Simulation summary

Calculations on monoclinic NiAg2CuIr3 [No. 8] with MACE-MPA-0 (machine-learned potential) yield a volume of the conventional unit cell of 201.6 Å³ and a number of formula units Z of 2.
Calculations on Cs2ScBiTe4 [P2/m] with r2SCAN yield a volume of the conventional unit cell (Z = 1) of 311.7 Å³ and a volume per atom of 38.96 Å³.
With r2SCANh, we obtain for orthorhombic BaIn2O4 [No. 33] a volume of the conventional unit cell (Z = 8) of 994.6 Å³.
Calculations on monoclinic PtNi3Si4 [No. 6] with PET-OMat-S (machine-learned potential) yield a volume of the conventional unit cell (Z = 1) of 103.7 Å³.
With SCAN+rVV10, we obtain for monoclinic ZrPt2S5Se [No. 8] a volume of the conventional unit cell (18 atoms) of 387.5 Å³.
With r2SCAN, we obtain for orthorhombic RhCuZnGa [No. 47] a volume of the conventional unit cell (Z = 1) of 52.52 Å³.
Calculations on Ga2Te3 [I41md] with PBEsol yield a volume of the conventional unit cell of 688.8 Å³ and a number of formula units Z of 4.
With AM05, we obtain for tetragonal Na4Zn [No. 139] a volume of the conventional unit cell (10 atoms) of 295.7 Å³ and a volume per atom of 29.57 Å³.
With r2SCAN, we obtain for orthorhombic Ta7Nb5 [No. 65] a volume of the conventional unit cell of 432.2 Å³ and a number of atoms in the cell of 24.
Calculations on rhombohedral Ba3Tm4O9 [No. 155] with r2SCAN yield a volume of the conventional unit cell (hexagonal axes) of 781.4 Å³ and a number of formula units Z of 3.
Calculations on Ga3Al3Bi2N4 [Cm] with PET-OMat-S (machine-learned potential) yield a volume of the conventional unit cell of 388.7 Å³, a number of formula units Z of 2 and a volume per atom of 16.19 Å³.
Calculations on tetragonal HfTa [No. 123] with PBE yield a volume of the conventional unit cell (Z = 1) of 40.75 Å³ and a volume per atom of 20.37 Å³.
Calculations on tetragonal Sc2HfPd [No. 123] with r2SCAN yield a volume of the conventional unit cell (Z = 1) of 81.63 Å³.
With PBEsol, we obtain for GePb8C [Imm2] a volume of the conventional unit cell (20 atoms) of 688.5 Å³.
With r2SCANh, we obtain for triclinic Ag16Hg8PdGe8S31 [No. 1] a volume of the conventional unit cell (64 atoms) of 1466 Å³ and a volume per atom of 22.91 Å³.
Calculations on monoclinic CaMnCl6 [No. 5] with rVV10 yield a volume of the conventional unit cell (16 atoms) of 409.8 Å³ and a volume per atom of 25.61 Å³.